Computed values

Cr2C (dichromium carbide) in Pbcn, double counting: fixed, bands: pbesol, kelvin: 600 / PBEsol+DMFT at 600 K with a fixed double counting / share of the density of states projected onto magnetic ions at the poorer gap edge in dynamical mean-field theory (0 if there is no gap or a wide band sets it): 0.00 % / electronic heat capacity coefficient by DMFT: 7.08 mJ/(mol K²)
Al3CoRh2 in P4/mmm / PBEsol+DMFT / Sommerfeld coefficient γ: 6.714 mJ/(mol K²)
AlNiRh2 in Fm-3m, (110) surface, d_slab = 10.4 Å / PBEsol+DMFT / Sommerfeld coefficient γ: 28.372 mJ/(mol K²)
RhNiTeO6 in P42nm / r2SCAN+U, harmonic, at constant volume / phonon heat capacity at 298 K in the harmonic approximation (r2SCAN+U): 163.8 J/(mol K)
BaNiGa3 in I4mm / DFT-r2SCAN / energy above the convex hull: 119 meV per atom / cohesive energy per atom: 3.43 eV per atom / DOS at EF: 0.55 per eV per atom / unrenormalised electronic heat capacity coefficient: 6.45 mJ/(mol K²) / density: 6.50 g/cm^3
Pd5Pt4Ag in P4/mmm / DFT-r2SCAN / energy above the convex hull: 16 meV per atom / cohesive energy per atom: 4.64 eV per atom / DOS at EF: 1.33 per eV per atom / unrenormalised electronic heat capacity coefficient: 31.5 mJ/(mol K²) / density: 15.46 g/cm^3 / ΔHf (incl. SOC): -0.042 eV per atom
Ca2GeO4 (calcium orthogermanate) in Fddd / DFT-r2SCAN / vibrational entropy at 50 K: 7.0 J/(mol K) / vibrational entropy at 100 K: 31.5 J/(mol K) / vibrational entropy at 200 K: 88.9 J/(mol K) / vibrational entropy at 298 K: 137.9 J/(mol K) / vibrational entropy at 600 K: 242.9 J/(mol K) / vibrational entropy at 1000 K: 328.3 J/(mol K)
ErTiGe in P4/nmm / r2SCAN, harmonic, at constant volume / r²SCAN-calculated harmonic lattice heat capacity Cv at 298 K: 70.8 J/(mol K)
Nb2MoZn in P4/mmm, -2.25% uniaxial strain along [110] / PBEsol+DMFT / Sommerfeld coefficient γ: 4.748 mJ/(mol K²)
ZrCo2Ni4 in I4/mmm, (101) surface, 3.7 Å film / PBEsol+DMFT / Sommerfeld coefficient γ: 124.39 mJ/(mol K²)
amorphous Si42Se58 / r2SCAN+rVV10 (remark: a learned potential made the glass) / vibrational contribution to the entropy at 300 K: 3.88 k_B per atom / zero-point vibrational energy (ZPVE): 42.6 meV per atom
AlNi2Mg3 in Fd-3m / DFT-r2SCAN / energy above the convex hull: 0.0 meV per atom / cohesive energy per atom: 3.32 eV per atom / DOS at EF: 0.43 per eV per atom / unrenormalised electronic heat capacity coefficient: 6.12 mJ/(mol K²) / density: 3.87 g/cm^3
Fe2LaSi in R3m, (11-20) surface, d_slab = 5.9 Å / PBEsol+DMFT / Sommerfeld coefficient γ: 66.00 mJ/(mol K²)
Cr8Fe3MgO16 in P-4m2 / r2SCAN+U / heat capacity at constant volume (50 K): 39 J/(mol K) / heat capacity at constant volume (100 K): 148 J/(mol K) / heat capacity at constant volume (200 K): 372 J/(mol K) / heat capacity at constant volume (298 K): 507 J/(mol K) / heat capacity at constant volume (600 K): 641 J/(mol K) / heat capacity at constant volume (1000 K): 678 J/(mol K)
Ti3CO in C2/c / DFT-r2SCAN / energy above the convex hull: 70 meV per atom / cohesive energy per atom: 6.47 eV per atom / DOS at EF: 0.59 per eV per atom / unrenormalised electronic heat capacity coefficient: 7.00 mJ/(mol K²) / density: 4.89 g/cm^3
(SnO2)0.5(GeO2)0.337(In2O3)0.163 glass / r2SCAN+rVV10 (remark: a learned potential made the glass) / vibrational contribution to the entropy at 300 K: 2.37 k_B per atom / zero-point vibrational energy (ZPVE): 70.0 meV per atom
MgSrGe2O6 in C2/c / DFT-r2SCAN / vibrational entropy at 50 K: 10 J/(mol K) / vibrational entropy at 100 K: 43 J/(mol K) / vibrational entropy at 200 K: 120 J/(mol K) / vibrational entropy at 298 K: 186 J/(mol K) / vibrational entropy at 600 K: 333 J/(mol K) / vibrational entropy at 1000 K: 453 J/(mol K)
Ti2V2O7 in P1 / r2SCAN+U / heat capacity at constant volume (50 K): 23 J/(mol K) / heat capacity at constant volume (100 K): 73 J/(mol K) / heat capacity at constant volume (200 K): 156 J/(mol K) / heat capacity at constant volume (298 K): 202 J/(mol K) / heat capacity at constant volume (600 K): 252 J/(mol K) / heat capacity at constant volume (1000 K): 266 J/(mol K)
Ta3SiC in Cmcm / DFT-r2SCAN / vibrational entropy at 50 K: 9.5 J/(mol K) / vibrational entropy at 100 K: 38.0 J/(mol K) / vibrational entropy at 200 K: 88.5 J/(mol K) / vibrational entropy at 298 K: 127.0 J/(mol K) / vibrational entropy at 600 K: 205.0 J/(mol K) / vibrational entropy at 1000 K: 266.5 J/(mol K)
Ni2FeTe4 in C2/m / PBEsol+DMFT / Sommerfeld coefficient γ: 19.908 mJ/(mol K²)
In2CuRh4Cr in P4/mmm / DFT-r2SCAN / energy above the convex hull: 28 meV per atom / cohesive energy per atom: 4.53 eV per atom / DOS at EF: 0.53 per eV per atom / unrenormalised electronic heat capacity coefficient: 9.92 mJ/(mol K²) / density: 10.57 g/cm^3
Pd3SrB in Pm-3m / DFT-r2SCAN / energy above the convex hull: 111 meV per atom / cohesive energy per atom: 4.52 eV per atom / DOS at EF: 0.77 per eV per atom / unrenormalised electronic heat capacity coefficient: 9.10 mJ/(mol K²) / density: 8.38 g/cm^3
MgAu5Zn4 in P4/mmm / DFT-r2SCAN / energy above the convex hull: 10 meV per atom / cohesive energy per atom: 2.77 eV per atom / DOS at EF: 0.23 per eV per atom / unrenormalised electronic heat capacity coefficient: 5.3 mJ/(mol K²) / density: 13.2 g/cm^3 / ΔHf (incl. SOC): -0.307 eV per atom
SnCa7N6 in Ibam / DFT-r2SCAN / heat capacity at constant volume (50 K): 46 J/(mol K) / heat capacity at constant volume (100 K): 137 J/(mol K) / heat capacity at constant volume (200 K): 248 J/(mol K) / heat capacity at constant volume (298 K): 293 J/(mol K) / heat capacity at constant volume (600 K): 333 J/(mol K) / heat capacity at constant volume (1000 K): 343 J/(mol K)